First-principles data

compound	space group	case	method	remark	E_surf [J/m2]
tetragonal Ag₂CaGa₂(100)	P4/nmm	4.3 Å film	HSE06 hybrid DFT	doubtful: it includes the strain energy of another functional's geometry	0.8
tetragonal CaZn₅Zr₄(101)	P4/mmm	6.6 Å film	HSE06 hybrid DFT	doubtful: it includes the strain energy of another functional's geometry	1.7